{"compound": "ordered Sn0.5Si0.5O2", "space_group": "P1, No. 1", "method": "PBEsol", "mean Si–neighbor distance (4 nearest neighbors) [Å]": 1.630}